Fr2NaNiF6 (I4/mmm, tetragonal) by r²SCAN+U -> unit cell volume 342.6 Å³, number of formula units Z 2
Sc2Hf2ZrSi3 (Cmcm, orthorhombic) by r2SCAN -> unit cell volume (Z = 4) 609.3 Å³